derived from G₀W₀@HSE06 gives Br1 La1 Mo1 O4 [No. 7] a widening of HSE06's gap by G0W0 of 1.48 eV.
r2SCAN+rVV10 gives S3 Sn2 Tl2 [No. 15] a net magnetic moment of 0.00 μB per atom.
GGA-PBE predicts that Cr2 Cs1 Na1 S4 [No. 74] has a density of 3.85 g/cm³, an energy above competing phases of 190 meV/atom and a cohesive energy of 3.52 eV/atom.
GGA-PBE gives Cd1 Li1 Nb1 Pt1 [No. 216] a volume of 16.3 Å³ per atom.
r2SCANh predicts that Ac4BiO4Br [P4/mmm] has a volume of 24.9 Å³ per atom.
GGA-PBEsol gives rhombohedral Sb [R-3m] (-1% biaxial strain in the (0001) plane) (remark: doubtful: the k-mesh, or the interpolation on it, may be too coarse) a density of states within about 0.2 eV of the Fermi level of 0.093 states/eV per atom.
r2SCAN+rVV10 predicts that monoclinic gallium(III) sulfide has a net magnetic moment of 0.00 μB per atom.
VASP (HSE06 on PBE+U geometries) gives Sr in Al12Ga24N36 a level above the valence edge of 1.232 eV, a DLTS peak temperature of 650 K, a luminescence energy of 2.23 eV and a radiative electron capture coefficient of 0.0844 10⁻¹³ cm³/s.